DFT results

Formula  Space group  Functional  Result
Sn₂Pd₈Mn  #71  DFT-r2SCAN  field gradient Vzz (Mn) -0.48 ×10²¹ V/m²; field gradient's asymmetry (Mn) 0.90; quadrupole coupling size (Mn) 3.81 MHz; highest NQR line (Mn) 1.02 MHz; field gradient Vzz (Sn) -2.64 ×10²¹ V/m²; field gradient's asymmetry (Sn) 0.82
CuMg₂Ca₂  #36  DFT-r2SCAN  field gradient Vzz (Cu) -2.06 ×10²¹ V/m²; field gradient's asymmetry (Cu) 0.74; quadrupole coupling size (Cu) 11.0 MHz; highest NQR line (Cu) 5.95 MHz
AlGa₂Zn  #123  DFT-r2SCAN  field gradient Vzz (Zn) 0.87 ×10²¹ V/m²; field gradient's asymmetry (Zn) 0.00; quadrupole coupling size (Zn) 2.55 MHz; highest NQR line (Zn) 0.766 MHz; field gradient Vzz (Ga) 2.10 ×10²¹ V/m²; field gradient's asymmetry (Ga) 0.48
SnGaBa  #194  DFT-r2SCAN  field gradient Vzz (Ga) 2.50 ×10²¹ V/m²; field gradient's asymmetry (Ga) 0.00; quadrupole coupling size (Ga) 10.4 MHz; highest NQR line (Ga) 5.18 MHz; field gradient Vzz (Sn) -6.87 ×10²¹ V/m²; field gradient's asymmetry (Sn) 0.00
VTi₂B₂  #71  DFT-r2SCAN  field gradient Vzz (Ti) -1.43 ×10²¹ V/m²; field gradient's asymmetry (Ti) 0.70; quadrupole coupling size (Ti) 8.52 MHz; highest NQR line (Ti) 1.73 MHz; field gradient Vzz (V) -6.97 ×10²¹ V/m²; field gradient's asymmetry (V) 0.50
Lu(BH4)3  Fm-3c  DFT-r2SCAN  field gradient Vzz (Lu) 0.00 ×10²¹ V/m²; field gradient Vzz (B) 0.01 ×10²¹ V/m²; field gradient's asymmetry (B) 0.00; quadrupole coupling size (B) 0.010 MHz; highest NQR line (B) 0.005 MHz; field gradient Vzz (H) 1.73 ×10²¹ V/m²
LiRhI₄O₁₂  #2  r²SCAN+rVV10  field gradient Vzz (Li) 0.075 ×10²¹ V/m²; field gradient's asymmetry (Li) 0.53; quadrupole coupling size (Li) 0.073 MHz; highest NQR line (Li) 0.038 MHz; field gradient Vzz (Rh) -2.11 ×10²¹ V/m²; field gradient's asymmetry (Rh) 0.51
TlYGeS4  P21/m  r²SCAN+rVV10  field gradient Vzz (Tl) 5.83 ×10²¹ V/m²; field gradient's asymmetry (Tl) 0.22; field gradient Vzz (Y) 6.58 ×10²¹ V/m²; field gradient's asymmetry (Y) 0.88; field gradient Vzz (Ge) -2.80 ×10²¹ V/m²; field gradient's asymmetry (Ge) 0.19
WLa₂N₃  #71  DFT-r2SCAN  field gradient Vzz (La) 5.55 ×10²¹ V/m²; field gradient's asymmetry (La) 0.47; quadrupole coupling size (La) 27.6 MHz; highest NQR line (La) 5.78 MHz; field gradient Vzz (W) 63.6 ×10²¹ V/m²; field gradient's asymmetry (W) 0.08
Ga₂AcBO₆  #15  DFT-r2SCAN  field gradient Vzz (B) -0.25 ×10²¹ V/m²; field gradient's asymmetry (B) 0.59; quadrupole coupling size (B) 0.241 MHz; highest NQR line (B) 0.127 MHz
sodium yttrium tetrafluoride (NaYF₄)  #123  DFT-r2SCAN  field gradient Vzz (Na) -0.21 ×10²¹ V/m²; field gradient's asymmetry (Na) 0.00; quadrupole coupling size (Na) 0.517 MHz; highest NQR line (Na) 0.259 MHz; field gradient Vzz (Y) 2.27 ×10²¹ V/m²; field gradient's asymmetry (Y) 0.00
BePbLi₂O₄  #82  DFT-r2SCAN  field gradient Vzz (O) 11.5 ×10²¹ V/m²; field gradient's asymmetry (O) 0.31; quadrupole coupling size (O) 7.11 MHz; highest NQR line (O) 2.10 MHz